Calculated properties

| compound | space group | method | remark | result |
|---|---|---|---|---|
| amorphous Al42Te58 oxide | - | r2SCAN+rVV10 | a learned potential made the glass | harmonic vibrational heat capacity per unit mass at 500 K 0.535 J/(g K); harmonic vibrational heat capacity per unit mass at 600 K 0.555 J/(g K) |
| Ca2Zn6In | P-3m1 | r2SCAN meta-GGA | - | enthalpy of formation -0.28 eV/atom |
| Ni3(P2O7)2 | P21/c | r2SCAN+U | - | Ni-3d N(E_F) per eV per Ni atom 0.11; P-3p N(E_F) per eV per P atom 0.003; O-2p N(E_F) per eV per O atom 0.057 |
| Zr4TiZn | P4/mmm | r2SCAN meta-GGA | - | magnetization M 0.00 Bohr magnetons per atom |
| interface between a-La0.9Hf0.1O1.13N0.28 and 4H-SiC | - | r2SCAN with hybrid band edges | a learned potential made the glass; this method failed a lab check: barrier for electrons | conduction band offset (La0.9Hf0.1O1.13N0.28 relative to 4H-SiC) 0.167 eV |
| non-crystalline Si0.79Ca0.21O1.05N0.49 | - | r2SCAN+rVV10 | a learned potential made the glass | volumetric mass density 2.758 g cm⁻³; E 110.429 GPa; cation coordination number (mean) 4.465; mean bond length 1.905 Å; E_form -2.409 eV/atom |
| HfSSe/ZrSSe bilayer | - | r2SCAN+rVV10 with HSE06 band edges | this method failed a lab check: barrier for holes | valence band offset (ZrSSe relative to HfSSe) -0.117 eV |
| Sr2PtNpO6 | C2/m | r2SCAN shifted to the HSE06 gap | - | refractive index along a* (λ = 589 nm) 2.20; refractive index for 589 nm light polarised parallel to the c-axis 2.51; refractive index at 589 nm for light polarized along b 2.55 |
| NiPdS2 | P-4m2 | r2SCAN meta-GGA | - | real dielectric function ε_1(633 nm) 13; imaginary part of the relative permittivity at 633 nm 18 |
| RbCs5As2 | P3m1 | DFT-LDA | - | average volume per atom 42.6 Å3/atom |
| TaNbW2BC | P1 | HSE06 hybrid DFT | - | calculated electronic band gap 0.00 eV |
| half-Heusler ErNiSb | F-43m | r2SCAN with spin–orbit coupling | The undoped crystal's own electrons and holes change the coefficient by 10 μV/K or more up to 10¹⁹ per cm³ at 600 K and up to 10²⁰ at 900 K, and the second set's often at heavier doping and lower temperature too. Those values hang on the gap, and on giving electrons and holes the same relaxation time. In the DFT code and without spin-orbit coupling, HSE06 gives these bands a gap of 0.42 eV | thermoelectric power of the undoped crystal at room temperature with density-of-states scattering 541 μV K⁻¹; thermoelectric power of the undoped crystal at 600 K with density-of-states scattering 267 μV K⁻¹; thermoelectric power of the undoped crystal at 900 K with density-of-states scattering 171 μV K⁻¹ |
| gamma-SeO2 | Pmc21 | TASK | - | calculated minimum direct band gap 4.795 eV |
| MnFe2Cl8 | C2/m | r2SCAN+U+rVV10 | - | frequency of the highest optical mode at q = 0 neglecting LO–TO splitting 426 cm⁻¹; fraction of the total IR intensity in the strongest line 24 %; maximum IR mode intensity 390 km/mol per formula unit; total integrated infrared absorption intensity per unit volume 5.68 km/mol per Å³ |
| Zr4Ir7Ga6 | Im-3m | r2SCAN meta-GGA | - | average QTAIM atomic volume of Zr 13.0 Å^3; average QTAIM atomic volume of Ir 20.3 Å^3; average QTAIM atomic volume of Ga 13.3 Å^3 |
| MgIr2Al | P4/mmm | r2SCAN meta-GGA | - | EFG V_zz (Mg) 0.28 ×10²¹ V/m²; magnesium electric field gradient (EFG) asymmetry parameter 0.00; modulus of the magnesium nuclear quadrupole coupling e²Qq/h 1.36 MHz; frequency of the uppermost Mg NQR line 0.409 MHz; EFG V_zz (Al) -0.45 ×10²¹ V/m²; aluminum electric field gradient (EFG) asymmetry parameter 0.00 |